DFT results

Calculations on monoclinic LiAc2TaO6 (space group P21/c) with r2SCAN meta-GGA yield a cell volume V of 269.2 Å³ and a number of atoms in the cell of 20.
Calculations on tetragonal ordered Mg0.5Hg0.5C2N2S2 (space group I-4) with TM (remark: doubtful: it relaxed to a cell whose proportions differ from the given one's by over 8%) yield a cell volume V (28 atoms) of 505.5 Å³.
With PET-OMAD-S (machine-learned potential), we obtain for Pd2PtIn3 (space group P-3m1) a cell volume V of 103.5 Å³, a number of formula units Z of 1 and a volume per atom of 17.25 Å³.
Calculations on orthorhombic LaAl3 (space group Pmmn) with vdW-DF2 yield a cell volume V (Z = 2) of 187.7 Å³.
Calculations on HfTaV4 (space group F-43m) with HSE06 hybrid DFT yield a cell volume V (Z = 4) of 367.7 Å³.
Calculations on tetragonal Co6Al2C (space group P4/mmm) with MACE-MPA-0 (machine-learned potential) yield a cell volume V of 96.62 Å³ and a number of atoms in the cell of 9.
With DFT (PBE), we obtain for cubic ReO3 (remark: doubtful) a cell volume V (4 atoms) of 54.60 Å³.
With r2SCAN meta-GGA, we obtain for La3Ag2Al4 (space group C2/m) a cell volume V of 440.3 Å³ and a number of formula units Z of 2.
Calculations on SnGeSiN4 (space group Imma) with DFT (PBEsol) yield a cell volume V (28 atoms) of 291.9 Å³.
With r2SCAN meta-GGA, we obtain for tetragonal BaCdOTe (space group P4/nmm) a cell volume V (Z = 2) of 226.2 Å³.
With r2SCAN meta-GGA, we obtain for trigonal InScNP (space group P3m1) a cell volume V of 78.34 Å³ and a number of formula units Z of 1.
Calculations on PaRu2Al (space group Fm-3m) with r2SCAN meta-GGA yield a cell volume V of 274.7 Å³ and a number of atoms in the cell of 16.
With r2SCAN meta-GGA, we obtain for cubic Ta3Ir (space group Pm-3n) a cell volume V of 136.3 Å³ and a number of formula units Z of 2.
Calculations on monoclinic Cd3ZnS4 (space group Cm) with Stillinger-Weber (force field) yield a cell volume V of 376.2 Å³ and a number of formula units Z of 2.
Calculations on rhombohedral CsK2Au3Bi2 (space group R-3m) with LAK yield a cell volume V (hexagonal axes) of 859.8 Å³ and a number of atoms in the cell of 24.
With DFT (PBEsol), we obtain for orthorhombic HCoO2 (space group Pnnm) a cell volume V (Z = 2) of 53.65 Å³.
With SevenNet-0 (machine-learned potential), we obtain for Sr2HfTiO6 (space group P4/mbm) a cell volume V of 261.1 Å³, a number of atoms in the cell of 20 and a volume per atom of 13.05 Å³.
Calculations on rhombohedral BiMnAl2O6 (space group R3) with PBE+U yield a cell volume V (hexagonal axes) of 320.4 Å³, a number of atoms in the cell of 30 and a volume per atom of 10.68 Å³.
With DFT (PBEsol), we obtain for orthorhombic Co2PtNiSi4 (space group Amm2) a cell volume V of 190.3 Å³ and a number of atoms in the cell of 16.
Calculations on trigonal MgCd2P2 (space group P-3m1) with r2SCAN+rVV10 yield a cell volume V of 101.7 Å³ and a number of formula units Z of 1.
Calculations on hexagonal Ni2MnS3 (space group P63/mmc) with r2SCAN meta-GGA yield a cell volume V of 360.2 Å³, a number of formula units Z of 4 and a volume per atom of 15.01 Å³.
With r2SCAN meta-GGA, we obtain for InTi4S8 (space group R-3m) a cell volume V (hexagonal axes, 39 atoms) of 834.2 Å³.
With PBE+U, we obtain for orthorhombic BaFeF4 (space group Cmc21) a cell volume V (24 atoms) of 385.9 Å³ and a volume per atom of 16.08 Å³.
With r2SCAN meta-GGA, we obtain for tetragonal Sm5Mg14Bi5 (space group P4/mmm) a cell volume V of 641.3 Å³ and a number of formula units Z of 1.